First-principles data

At the r2SCAN meta-GGA level, the 119Sn Mössbauer spectrum of Mg2In9Sn (P4/mmm) shows a Sn isomer shift δ (vs. CaSnO3 or SnO2) of 2.91 mm/s, a Mössbauer quadrupole splitting of tin of -0.37 mm/s, an EFG tensor eigenvalue V_zz for Sn of 4.48 ×10²¹ V/m² and an EFG asymmetry parameter η at the Sn site of 0.00.
At the r2SCAN meta-GGA level, kotulskite (PdTe) (P63/mmc) (under uniaxial strain of +2.4% in the [1-100] direction, other dimensions fixed) shows a softest optical mode frequency at q = 0 (negative if unstable) of 57.20 cm⁻¹.
At the r²SCAN+rVV10 level, orthorhombic sodium lead iodide Na2PbI4 (Cmmm) (remark: without LO-TO splitting) shows a highest phonon wavenumber at q = 0 (without LO–TO splitting) of 163 cm⁻¹.
According to PET-OMat-S (machine-learned potential), RhMn3Ag2 (Amm2) (remark: not the ground state) has a softest optical mode frequency at q = 0 (negative if unstable) of 66.97 cm⁻¹.